Simulation summary

With DFT (r2SCAN), we obtain for RbLiTeO4 (I-4, tetragonal) an electrons per atom (filled shells, O 2p) of 5.1 and a band centre from the valence band top (filled shells, O 2p) of -1.17 eV.
Calculations on C11H19Cl4N3O2Sn (P-1, triclinic) with r2SCAN+rVV10 yield an electrons per atom (filled shells, Sn 5p) of 1.1, a band centre from the valence band top (filled shells, Sn 5p) of -3.29 eV, an electrons per atom (filled shells, C 2p) of 2.9, a band centre from the valence band top (filled shells, C 2p) of -4.31 eV, an electrons per atom (filled shells, O 2p) of 4.7 and a band centre from the valence band top (filled shells, O 2p) of -2.65 eV.